Calculated properties

We ran r²SCAN on Li2IrGa in F-43m and found that its G is 45 GPa and its Young's modulus of elasticity is 119 GPa.
We ran r2SCAN+rVV10 shifted to the HSE06 gap on Ba<sub>6</sub>ZrS<sub>8</sub> in Fm-3m and found that its photon energy hν at the 10 per micron onset of direct absorption is 3.52 eV, its α at 589 nm (direct transitions only) is 0.00 per μm and its photovoltaic efficiency limit of a 0.5 μm film from direct optical transitions is 2.5 %.